Simulation summary

Calculations on monoclinic TiSrGe2O7 (C2, No. 5) with DFT (r2SCAN) yield a ΔH_f of -2.5 eV per atom.
Calculations on monoclinic intermetallic Fe8Co2Ga (C2/m, No. 12) with DFT (r2SCAN) yield a ΔH_f of -0.1 eV per atom.
Calculations on LiSb3O8 (C2/m) with mBEEF (remark: doubtful: it relaxed to a cell whose proportions differ from the given one's by over 8%) yield a ΔH_f of -1.5 eV per atom.
With DFT (r2SCAN), we obtain for tetragonal rubidium iron ruthenium arsenide (RbFeRuAs2) (I-4m2, No. 119) a ΔH_f of -0.4 eV per atom.
With hybrid DFT (HSE06), we obtain for monoclinic Ta2BaSe3S3 (Cm, No. 8) a ΔH_f of -1.1 eV per atom.
With DFT (r2SCAN), we obtain for tetragonal intermetallic Mg2AgSn (P4/mmm, No. 123) a ΔH_f of -0.1 eV per atom.
With optB88-vdW, we obtain for orthorhombic YHS2 (Pmn2_1, No. 31) a ΔH_f of -1.5 eV per atom.
With PBE0, we obtain for orthorhombic Pb3B3O10N (Pnma, No. 62) a ΔH_f of -1.6 eV per atom.
With rev-vdW-DF2, we obtain for monoclinic Sc5SbTe5 (C2/m, No. 12) a ΔH_f of -1.2 eV per atom.
Calculations on tetragonal intermetallic MgTiPt6 (P4/mmm, No. 123) with vdW-DF-cx (remark: doubtful: it includes the strain energy of another functional's geometry) yield a ΔH_f of -0.8 eV per atom.
Calculations on Pd2NiIn (P4/mmm) with DFT-PBEsol yield a ΔH_f of -0.3 eV per atom.
Calculations on cubic intermetallic GdIn3 (Pm-3m, No. 221) with DFT (LDA) yield a ΔH_f of -0.5 eV per atom.
With DFT (r2SCAN), we obtain for rhombohedral Zr2MgB4C (R-3m, No. 166) a ΔH_f of -0.6 eV per atom.
With DFT (LDA), we obtain for tetragonal CaBaSb2N2 (P-4m2, No. 115) a ΔH_f of -0.5 eV per atom.
Calculations on triclinic C6H5IN2O2 (P-1, No. 2) with r²SCAN+rVV10 yield a ΔH_f of -0.1 eV per atom.
With hybrid DFT (HSE06), we obtain for monoclinic AlYPAs (Cc, No. 9) a ΔH_f of -1.0 eV per atom.
With DFT (r2SCAN), we obtain for Sc5ZrZn6 (Cmmm) a ΔH_f of -0.4 eV per atom.
With DFT (r2SCAN), we obtain for La2ON (R-3m) a ΔH_f of -2.4 eV per atom.
Calculations on monoclinic intermetallic Ni2Pt8Cu (C2/m, No. 12) with DFT (r2SCAN) yield a ΔH_f of -0.1 eV per atom.
With DFT (r2SCAN), we obtain for a chemically disordered alloy of Si0.967Sn0.033 (Fd-3m, No. 227) a ΔH_f of 0.0 eV per atom.
Calculations on trigonal scandium titanium bismuth phosphide (ScTi3Bi2P2) (P3m1, No. 156) with DFT (LDA) yield a ΔH_f of -0.9 eV per atom.
Calculations on orthorhombic scandium iridium germanide (ScIrGe2) (Immm, No. 71) with DFT (r2SCAN) yield a ΔH_f of -0.7 eV per atom.
With DFT (r2SCAN), we obtain for monoclinic intermetallic Sm2Au9Al3 (C2/c, No. 15) a ΔH_f of -0.7 eV per atom.
With hybrid DFT (HSE06), we obtain for LaYI3Br3 (R3) a ΔH_f of -1.9 eV per atom.
With DFT (r2SCAN), we obtain for Sr2Sn3O8 (P63mc) a ΔH_f of -2.2 eV per atom.
Calculations on Nb4CoSi (I422) with DFT (r2SCAN) yield a ΔH_f of -0.4 eV per atom.
With SevenNet-l3i5 (machine-learned potential), we obtain for rhombohedral calcium rhodium bromide (CaRhBr6) (R-3, No. 148) a ΔH_f of -1.0 eV per atom.
With r²SCAN+D3(BJ), we obtain for tetragonal Cd2AsI (I-42d, No. 122) (remark: doubtful: it includes the strain energy of another functional's geometry) a ΔH_f of -0.4 eV per atom.
Calculations on tetragonal zinc cadmium sulfide (ZnCd3S4) (I-42m, No. 121) with hybrid DFT (HSE06) yield a ΔH_f of -0.8 eV per atom.
With DFT (r2SCAN), we obtain for Sc3Ni4Sn2Si2 (Immm) a ΔH_f of -0.7 eV per atom.
Calculations on Ba2SrY2Cu2PtO10 (C2/m) with r²SCAN+U yield a ΔH_f of -2.5 eV per atom.
Experimentally, Li2Te (Fm-3m) has a formation enthalpy of -355.64 kJ/mol (298.15 K). Calculations on antifluorite Li2Te (Fm-3m) with DFT (r2SCAN) yield a ΔH_f of -1.2 eV per atom.